Calculated properties

Be3ZnSe4 (P-43m); r2SCAN; unit cell volume 148.6 Å³; number of atoms in the cell 8
SrRh2SnSb (P4/nmm); r2SCAN; cell volume V 222.5 Å³; number of formula units Z 2
rock-salt CsCl; r2SCAN; cell volume V 344.0 Å³; number of formula units Z 4
B2 YRh; MACE-MPA-0 (machine-learned potential); conventional cell volume (2 atoms) 40.70 Å³; volume per atom 20.35 Å³
MoIr5Al4 (P4/mmm); BEEF-vdW; unit cell volume (10 atoms) 140.4 Å³; volume per atom 14.04 Å³
Cs2CdCl2Br2 (I4/mmm); r2SCAN; volume of the unit cell 504.1 Å³; number of atoms in the cell 14
Li2Ni3CuB3 (C222); r2SCAN; cell volume (36 atoms) 349.6 Å³
NbPt5Cu2 (I4/mmm); PBEsol; cell volume V (16 atoms) 229.0 Å³